DFT results

crystal & symmetry & method & result \\
\hline
Zn4CsP3 & P4/mmm, #123 & r2SCAN & entropy of lattice vibrations at 50 K 44.8 J/(mol K); entropy of lattice vibrations at 100 K 115.2 J/(mol K); entropy of lattice vibrations at 200 K 222.4 J/(mol K); entropy of lattice vibrations at 298 K 294.4 J/(mol K); entropy of lattice vibrations at 600 K 428.8 J/(mol K); entropy of lattice vibrations at 1000 K 529.6 J/(mol K) \\
La4Ge2Te & I-42d, #122 & r2SCAN & energy above the hull (EAH) 36 meV/atom; energy of cohesion 4.84 eV atom⁻¹; density of states at the Fermi level 0.84 per eV per atom; bare Sommerfeld coefficient 13.86 mJ/(mol K²); density 6.44 g/cm³; SOC-corrected formation energy -1.164 eV atom⁻¹ \\